At the r2SCAN+rVV10 level, BF6P [P213] shows a volumetric mass density of 2.09 g cm⁻³, a ΔE vs. competing phases of 45 meV/atom and an E_coh per atom of 4.63 eV/atom.

According to DFT-r2SCAN, Cs2H6N3Na [P42/m] has a cell volume per atom of 16.4 Å³/atom.

According to DFT-r2SCAN, ScPd6Sb2 [C2/m] has a density of electronic states at ε_F of 0.41 per eV per atom.

According to HSE06 with spin-orbit coupling, BiGaInSb [R3m] has a SOC-included electronic gap at the HSE06 level of 0.00 eV.

At the r2SCAN+U level, Mg2ZnMnO4 [I-42m] shows an elastic constant C11 of 158 GPa, an elastic constant C12 of 116 GPa, an elastic constant C13 of 117 GPa, an elastic constant C33 of 153 GPa, an elastic constant C44 of 68.6 GPa and an elastic constant C66 of 67.1 GPa.

At the r2SCAN+rVV10 level, CsLaIn2Cl6 [R3] shows an electron effective mass of 17.00 m_e.

According to DFT-r2SCAN, the (001) facet of BaO3Se [P21/m] (terminated by O over Se) has a direction-averaged surface stress (tensile positive) of 0.5 N/m.

At the DFT-HSE06 level, the (02-21) facet of delafossite CuLaO2 [R-3m] (terminated by a half layer of La over O, from the bulk band edges) shows a valence band maximum below the vacuum level of 4.22 eV.

At the r2SCAN+U shifted to the HSE06 gap level, langbeinite-type K2Ni2O12S3 shows a direct-transition absorption onset at α = 10 × 10⁴ cm⁻¹ of 6.10 eV, a direct absorption coefficient at 589 nm of 0.00 per μm and an ideal PCE at 0.5 μm absorber thickness (direct transitions only) of 0.0 %.

At the DFT-r2SCAN level, the 121Sb Mössbauer spectrum of FePd9Sb2 [P4/mmm] shows a Sb Mössbauer isomer shift with respect to InSb of 0.61 mm/s, an eQV_zz(Sb) of -0.29 mm/s, a V_zz(Sb) of 0.66 ×10²¹ V/m² and an EFG asymmetry parameter η at the Sb site of 0.00.

According to DFT-HSE06, Cl3CrCs [C2/c] has a calculated bandgap of 3.23 eV.

At the r2SCAN with HSE06 band edges level, crystalline Ir3Pt on top of amorphous ZrO2, with 4.5 interfacial O atoms per nm² (remark: a learned potential made the glass; doubtful) shows a φ_Bp of 2.287 eV.

At the vdW-DF-C09 level, Mg2FePN4 [Fmm2] shows a density of states within about 0.4 eV of the Fermi energy of 0.305 states/eV per atom and a maximum atom-resolved spin moment of 3.538 μ_B.

At the LDA+SOC level, rocksalt CHf [Fm-3m] ((111) biaxial strain, ε = +2%) shows a calculated bandgap of 0.00 eV.

At the r2SCAN+rVV10 level, Ag2InSe3 [Fdd2] shows an occupied Se 4p band centre relative to E_F of -2.67 eV.

At the r2SCAN+rVV10 level, Cu2K2NpSe4 [C2/m] shows a highest spin moment in any atom-centred sphere of 3.12 μ_B.

At the DFT-r2SCAN level, BaF11Nb2 [Ibam] shows a mean Ba Bader volume of 24.4 Å3, a mean Nb Bader volume of 9.4 Å3 and a mean F Bader volume of 15.0 Å3.

At the DFT-r2SCAN level, Mg8PtGa2 [C2/m] shows a cell volume per atom of 19.6 Å³/atom.

According to DFT-r2SCAN, Ir2CuGa [Fm-3m] has a real permittivity ε′ at 633 nm of 0.74 and an absorptive part ε_2 of the complex permittivity for 633 nm light of 14.

According to r2SCAN+rVV10 with HSE06 band edges, a missing titanium atom in S3Ti [P21/m] (at the allowed chemical potentials that minimize its formation energy) has a defect formation energy at mid-gap of 2.54 eV.

According to HSEsol, of the electrons alone, at long wavelengths, AlInTe3 [Cc] has a birefringence δ of 0.116 and a n of 2.824.

At the DFT-r2SCAN level, Fe3Pd13 [P4/mmm] shows a volumetric mass density of 11.08 g cm⁻³, a ΔE vs. competing phases of 13 meV/atom, an E_coh per atom of 4.34 eV/atom and a DOS at E_F of 0.75 per eV per atom.

At the DFT-r2SCAN level, Ag5Ba4Pd2 [P2/m] shows a barium 5d density of states at the Fermi energy per eV per barium atom of 0.49, a palladium 4d density of states at the Fermi energy per eV per palladium atom of 0.13 and a silver 4d density of states at the Fermi energy per eV per silver atom of 0.023.

At the DFT-PBEsol level, GeMg2O4 [I-42d] shows a G_Hill of 34.12 GPa, an isotropic Young's modulus in the Voigt–Reuss–Hill (VRH) scheme of 87.16 GPa, a c11 of 89.00 GPa, a c12 of 66.57 GPa and a c13 of 44.10 GPa. When GeMg2O4 (spinel, Fd-3m) is measured, the shear modulus is 110 GPa (single crystal, 298 K).

At the TPSS level, HgMoO4 [P2/c] shows a m_h* (harmonic average over directions) of 1.016 m_e and a median energy of optical transitions of 4.502 eV.

According to DFT-r2SCAN, AgCaO6Se2 [C2/c] has an E_above_hull of 64 meV/atom, an E_coh per atom of 3.98 eV/atom and a volumetric mass density of 4.39 g cm⁻³.

According to DFT-r2SCAN, AgLaTe [P4/nmm] ([100] axis strained by +1.5%, remaining dimensions unchanged) (remark: without LO-TO splitting) has a highest optical phonon frequency at Γ of 134 cm-1.

According to DFT-r2SCAN, Nb2Ta2Zr [C2/m] has an average of the 14 shortest interatomic distances from the Zr site of 3.125 Å.

At the DFT-r2SCAN level, CsAgO [I4/mmm] shows a volumetric mass density of 5.23 g cm⁻³, a ΔE vs. competing phases of -71 meV/atom and an E_coh per atom of 3.00 eV/atom. Experimentally, CsAgO (KAgO type, I-4) has a density of 5.1 g/cm³ (directly measured density).

According to DFT-r2SCAN, Ga3Nb12Pd [Pmmm] has a real permittivity ε′ at 633 nm of -8.0 and an absorptive part ε_2 of the complex permittivity for 633 nm light of 32.

At the r2SCAN+SOC level, electrons in PScSe4 [P-1] (remark: The undoped crystal's own electrons and holes change the coefficient by 10 μV/K or more up to 10¹⁸ per cm³ at 900 K, and the second set's often at heavier doping and lower temperature too. Those values hang on the gap, and on giving electrons and holes the same relaxation time. r2SCAN usually makes a gap too narrow. HSE06 gives these bands a gap of 1.72 eV) shows a S (300 K, doping 1e+18 cm⁻³) of -538 μV/K, a S (300 K, doping 1e+19 cm⁻³) of -341 μV/K, a S (300 K, doping 1e+20 cm⁻³) of -153 μV/K and a S (300 K, doping 1e+21 cm⁻³) of -30 μV/K.

At the r2SCAN+rVV10 level, hexagonal MoTe2 shows an elastic shear modulus of 30 GPa and a modulus of elasticity in tension of 71 GPa.